DFT results

[HSE06+D3] I2 O1 Ta1 (C2/m, No. 12): mean interlayer distance = 7.648 Å